Calculated properties

1. Hf3Fe8Ge (R3m): hybrid DFT (HSE06) theoretical band-gap energy 0.00 eV
2. YGaSe2 (Pm), in the LaGaSe2 lattice: mBEEF theoretical band-gap energy 0.86 eV
3. Au3In2 (Fddd): AM05 theoretical band-gap energy 0.00 eV
4. CdZn6S7 (R3m), [11-20]–[0001] shear strain: +3.6%: hybrid DFT (HSE06) theoretical band-gap energy 2.74 eV
5. BaCeCuTe3 (Cmcm): hybrid DFT (HSE06) theoretical band-gap energy 1.38 eV
6. ErAsTe (Pnma): hybrid DFT (HSE06) (remark: 4f levels left out) theoretical band-gap energy 0.56 eV
7. Ca3BiP (P2/m): hybrid DFT (HSE06) theoretical band-gap energy 0.11 eV
8. Cu2SiSe3 (Cmc21), (100) surface, 5.7 Å film: DFT (PBEsol) theoretical band-gap energy 0.90 eV
9. Heusler TiRu2Al (Fm-3m): MS2 theoretical band-gap energy 0.00 eV
10. CaAg2Sn (Fm-3m): hybrid DFT (HSE06) theoretical band-gap energy 0.00 eV
11. orthorhombic zinc silicon nitride: HSE06+D3 theoretical band-gap energy 5.03 eV
12. MnV2S6 (C2/m): hybrid DFT (HSE06) theoretical band-gap energy 0.07 eV